DFT results

Cs2V2HCl5 (Amm2) / r²SCAN+U+rVV10 / net moment: 0.00 μB per formula unit